AsS2 (P-1) / r2SCAN+rVV10 shifted to the HSE06 gap / calculated blueshift of the absorption onset from the bandgap 0.17 eV / direct absorption onset at α = 10 μm⁻¹ 2.69 eV / α at 589 nm (direct transitions only) 0.00 per μm / photovoltaic efficiency limit of a 0.5 μm film from direct optical transitions 11.7 %
Pd5PtCu2 (I4/mmm) / EAM (force field) / bulk modulus B 178 GPa
CuScO3 (Pnma) / r2SCAN+U / cell volume per atom 10 Å3/atom
PtTe(0001) [R-3m]/Co2MnAl(111) [Fm-3m] junction / r2SCAN+rVV10 / interfacial work of separation 2.56 J/m^2 / shortest nearest-neighbour distance across the interface 2.55 Å / contact potential difference 0.58 eV
LaPS4 (P21/m) / r2SCAN+rVV10 / cell volume per atom 25 Å3/atom
ZrS2 (R-3m), interstitial H, in the growth that favours it most / r2SCAN+rVV10 with HSE06 band edges / energy of formation for net charge +1 with the electron chemical potential at the VBM -0.19 eV / energy of formation for net charge 0 with the electron chemical potential at the VBM 1.43 eV / energy of formation for net charge -1 with the electron chemical potential at the VBM 3.17 eV
Cs2RuCl5Br (I4mm), uniaxially strained by +1.5% along [100] / PBEsol / net spin moment 0.2 Bohr magnetons per atom
cubic gallium(III) phosphide / G0W0 with spin-orbit coupling / calculated band gap E_g 2.4 eV; vs experiment: band gap = 2.26 eV (zinc blende, indirect)
ScPSe3 (P21/m) / PBEsol / ⟨d⟩ from the P site to its 6 NNs 2.610 Å
Al2O3(0001) [R-3c] grown on RuTe2(111) [Pa-3] / r2SCAN+rVV10 with HSE06 band edges / valence-band offset (Al2O3 minus RuTe2) -0.149 eV / conduction-band offset (Al2O3 minus RuTe2) 7.35 eV
TlScSe2 (R-3m), holes / r2SCAN+SOC (remark: The undoped crystal's own electrons and holes change the coefficient by 10 μV/K or more up to 10¹⁸ per cm³ at 900 K, and the second set's often at heavier doping and lower temperature too. Those values hang on the gap, and on giving electrons and holes the same relaxation time. r2SCAN usually makes a gap too narrow. HSE06 gives these bands a gap of 0.88 eV) / S at carrier concentration 1e+18 cm⁻³ and T = 300 K 340 uV/K / S at carrier concentration 1e+19 cm⁻³ and T = 300 K 157 uV/K / S at carrier concentration 1e+20 cm⁻³ and T = 300 K 45 uV/K
MoP2S2 (P-3m1) / r2SCAN+rVV10 / net spin moment 0.0 Bohr magnetons per atom